Simulation summary

Li₇B₂ in P-6m2, hexagonal; r²SCAN; cell volume V (Z = 1): 148.8 Å³
Ta7Ir in Pm-3; OFR2; cell volume V (Z = 1): 139.4 Å³
Cs₂TeCl₄F₂ in I4/mmm, tetragonal; r2SCAN+rVV10; cell volume V (Z = 2): 520.4 Å³
CoNiZnGe in I-4m2, tetragonal; GGA-PBEsol; cell volume V: 92.29 Å³; number of formula units Z: 2
WPtS₃Te in P3m1, trigonal; BEEF-vdW; cell volume V (6 atoms): 135.5 Å³
Ba₂La₂Se₅ in Cmce, orthorhombic; r²SCAN; cell volume V (36 atoms): 1106 Å³
Bi₃Sb₂Se in Immm, orthorhombic; HSE12s+SOC; cell volume V: 371.0 Å³; number of formula units Z: 2
Ba₈PdSn₂ in C2/m, monoclinic; r²SCAN; cell volume V: 975.0 Å³; number of atoms in the cell: 22
LuScMn₂Ru₂Si₄ in C222, orthorhombic; r²SCAN; cell volume V (Z = 2): 311.1 Å³
Fr₅BiH₂ in Cmmm, orthorhombic; r2SCAN+rVV10; cell volume V (16 atoms): 699.7 Å³; volume per atom: 43.73 Å³
rock-salt TiN in Fm-3m; r²SCAN; cell volume V: 76.24 Å³; number of atoms in the cell: 8
Li₃NiCoMnO₆ in C2, monoclinic; r2SCAN+D4; cell volume V: 197.8 Å³; number of formula units Z: 2; volume per atom: 8.240 Å³
V₂TaC₂ in C2/c, monoclinic; HSE; cell volume V (Z = 4): 219.2 Å³
beryllia (BeO) in Fm-3m, cubic; PET-OMAD-S (machine-learned potential); cell volume V (8 atoms): 47.48 Å³
Ba₂MgBiSb in Cmc2₁, orthorhombic; HSE; cell volume V: 790.0 Å³; number of atoms in the cell: 20
Al₃Pt in Pm-3m, cubic; GGA-PBEsol; cell volume V (4 atoms): 59.37 Å³
Sn2BiTaO6 in Pmm2; r2SCAN+rVV10; cell volume V: 160.8 Å³; number of atoms in the cell: 10; volume per atom: 16.08 Å³
Ba₂SrAlO in P4/mmm, tetragonal; LDA; cell volume V: 143.7 Å³; number of atoms in the cell: 5
Fe₂Ni in Cmmm, orthorhombic; vdW-DF2; cell volume V (Z = 4): 146.9 Å³
HfTaC2 in P4/mmm; r²SCAN; cell volume V (Z = 1): 46.84 Å³; volume per atom: 11.71 Å³
Ba3La4O9 in R32; r²SCAN; cell volume V (hexagonal axes): 949.3 Å³; number of formula units Z: 3; volume per atom: 19.78 Å³
Al₂SnO₅ in P2/m, monoclinic; r²SCAN; cell volume V: 350.1 Å³; number of formula units Z: 4
TiSn2PtSe8 in C2/m; r²SCAN; cell volume V (24 atoms): 608.7 Å³
YNi in Pm-3m, cubic; r²SCAN; cell volume V: 38.18 Å³; number of formula units Z: 1
SnIr2O7 in C2221; r2SCAN+rVV10; cell volume V (Z = 4): 437.6 Å³
TaMnAl₁₀ in P312, trigonal; GGA-PBEsol; cell volume V (Z = 1): 181.2 Å³
HfTiIr in I4mm, tetragonal; r²SCAN; cell volume V: 101.6 Å³; number of formula units Z: 2
ordered Sc₀.₆Al₀.₄N in C2/m, monoclinic; GGA-PBE; cell volume V: 207.9 Å³; number of atoms in the cell: 20
Y₂Ru₃Al in R-3m, rhombohedral; r²SCAN; cell volume V (hexagonal axes, 18 atoms): 324.2 Å³; volume per atom: 18.01 Å³
Cs₂Ca₂PAs in I-4m2, tetragonal; MACE-MPA-0 (machine-learned potential); cell volume V: 1697 Å³; number of formula units Z: 8
ordered Mg₀.₅Zn₀.₅O in Pmmn, orthorhombic; MACE-MPA-0 (machine-learned potential); cell volume V (8 atoms): 79.30 Å³
SrCuRuO₅ in C2/c, monoclinic; r²SCAN; cell volume V: 414.4 Å³; number of atoms in the cell: 32; volume per atom: 12.95 Å³